First-principles data

Q: What does r2SCAN meta-GGA give for SiGe3O8 (C2)?
A: The α_V/3 (300 K) is 13.63 10⁻⁶/K, the Grüneisen constant γ at 300 K is 0.425, the C_p at 300 K is 202.3 J/(mol K) and the S(298.15 K) is 218.0 J/(mol K).